DFT results

With r²SCAN+rVV10, we obtain for CsBr2Cl in P2/m, #10 (gap: HSE06, wavelength: 589, thickness: 500) a calculated Kane energy at the minimum direct band gap of 0.00 eV.